DFT results

1. Ba2CdF6 (Immm): r2SCAN meta-GGA volume 17 Å³/atom
2. Rh2CuAl4 (R-3m, No. 166): MACE-MPA-0 (machine-learned potential) bulk modulus 145 GPa
3. Ag6CuNiIn4 (Cm, No. 8): SevenNet-0 (machine-learned potential) energy of formation 0.0 eV/atom
4. Rb4BiPa3O12 (Im-3m, No. 229): r2SCAN shifted to the HSE06 gap refractive index at long wavelengths 2.06, electronic permittivity 4.25, refractive index at 589 nm 2.14, Abbe number 16, onset of direct absorption at 1 per μm 3.22 eV, computed onset above band gap 0.38 eV
5. P42/nmc HfO2(001) on R3m GeTe(11-20): r2SCAN+rVV10 with HSE06 band edges valence offset (film less substrate) -4.43 eV, conduction offset (film less substrate) 1.17 eV
6. CrNbF6 (P-1): r2SCAN+U shifted to the HSE06 gap computed onset above band gap 0.08 eV, direct absorption at 589 nm 0.00 per μm, efficiency of an ideal solar cell 0.5 μm thick by direct absorption 9.9 %
7. CaSnN2 (I-42d): GGA-PBEsol energy of formation -0.5 eV/atom
8. ZrTi2CuCd2 (I4/mmm, No. 139): MACE-MPA-0 (machine-learned potential) lowest optical phonon at the zone centre (negative if imaginary) 55.00 cm⁻¹